According to PET-OMat-S (machine-learned potential), PbSi5C5Sn [P3] has a volume of the unit cell (Z = 1) of 163.3 Å³ and a volume per atom of 13.60 Å³.

At the r2SCAN level, Mn4Ni15Sb [P4/mmm] shows a volume of the unit cell (20 atoms) of 229.4 Å³.

According to optPBE-vdW, 2H-WTe2 [P63/mmc] has a volume of the unit cell of 162.0 Å³ and a number of formula units Z of 2.

According to r2SCAN, Lu2H2TeSe [Pmc21] has a volume of the unit cell of 204.7 Å³ and a number of formula units Z of 2.

According to MACE-MPA-0 (machine-learned potential), Mg3Zn3S2Se4 [Cm] has a volume of the unit cell (24 atoms) of 580.9 Å³.

At the PET-MAD-S 1.6 (machine-learned potential) level, Cd3Zn2Te5 [Cm] shows a volume of the unit cell of 647.0 Å³ and a number of formula units Z of 2.

At the r2SCAN level, LaTiClF6 [Pnma] shows a volume of the unit cell of 587.2 Å³ and a number of atoms in the cell of 36.

At the PBE level, BiVO4 [C2] shows a volume of the unit cell of 1200 Å³ and a number of atoms in the cell of 36.

According to revPBE+D3, orthorhombic heptachromium tricarbide has a volume of the unit cell of 362.0 Å³ and a number of atoms in the cell of 40.

At the PBEsol level, K2HgSiS3Se [Cm] shows a volume of the unit cell (Z = 2) of 415.5 Å³ and a volume per atom of 25.97 Å³.

At the r2SCAN level, LiAgBr2 [P4/mmm] shows a volume of the unit cell (Z = 1) of 92.52 Å³.

According to BLYP, YAu3 [Pmmn] has a volume of the unit cell (Z = 2) of 174.7 Å³.

At the LDA level, ScTiCuGa [P4mm] shows a volume of the unit cell of 61.51 Å³ and a number of formula units Z of 1.

At the PBE level, MoFeP2 [P-3m1] shows a volume of the unit cell of 52.85 Å³ and a number of formula units Z of 1.

According to AM05, Rb2SnH5F [I4mm] has a volume of the unit cell of 323.3 Å³ and a number of atoms in the cell of 18.

At the r²SCAN-L level, InAlN2 [Pmc21] shows a volume of the unit cell of 102.6 Å³ and a number of formula units Z of 2.

At the r²SCAN+D4 level, Rb2SeCl4I2 [I4/m] shows a volume of the unit cell (Z = 2) of 592.5 Å³ and a volume per atom of 32.92 Å³.

According to PET-OMat-S (machine-learned potential), GaN [P42/mnm] has a volume of the unit cell of 98.38 Å³ and a number of atoms in the cell of 8.

At the r2SCAN level, Ba3YSn2O9 [P-3m1] shows a volume of the unit cell of 226.3 Å³ and a number of formula units Z of 1.

According to r2SCAN, YWN3 [C2/c] has a volume of the unit cell of 607.6 Å³ and a number of formula units Z of 8.

At the HSE06 level, ordered Ga0.2Al0.8P0.4As0.6 [I-4m2] shows a volume of the unit cell of 436.4 Å³ and a number of atoms in the cell of 20.

At the PBE level, In [Pm-3m] shows a volume of the unit cell of 28.76 Å³ and a number of atoms in the cell of 1.

At the PET-OMAD-S (machine-learned potential) level, NiAs-type MoN [P63/mmc] shows a volume of the unit cell of 39.11 Å³ and a number of formula units Z of 2.

At the HSE06 level, Ga3NPSb [P3m1] shows a volume of the unit cell (6 atoms) of 118.7 Å³.

According to optB88-vdW, Bi2S2Se [R-3m] has a volume of the unit cell (hexagonal axes) of 413.4 Å³ and a number of formula units Z of 3.

At the HSE12s level, L12 titanium trialuminide [Pm-3m] shows a volume of the unit cell (Z = 1) of 61.78 Å³ and a volume per atom of 15.44 Å³.

At the PBEsol level, Sr2ClF3 [Pn-3m] shows a volume of the unit cell of 233.9 Å³ and a number of atoms in the cell of 12.

At the PET-MAD-S 1.6+D3(BJ) (machine-learned potential) level, Rb2TaNbS6 [Fm-3m] shows a volume of the unit cell of 915.6 Å³, a number of formula units Z of 4 and a volume per atom of 22.89 Å³.

According to r2SCAN, LiAlSi2O6 [C2/c] has a volume of the unit cell (Z = 4) of 389.2 Å³ and a volume per atom of 9.730 Å³.

According to r²SCAN+rVV10, In11C20F17 [P1] has a volume of the unit cell of 1405 Å³ and a number of formula units Z of 2.

According to mBEEF, ordered In0.5Al0.5P0.25Sb0.25As0.5 [Pm] has a volume of the unit cell of 210.7 Å³ and a number of atoms in the cell of 8.

At the PBE level, AgMnF4 [P-1] shows a volume of the unit cell of 282.6 Å³ and a number of formula units Z of 3.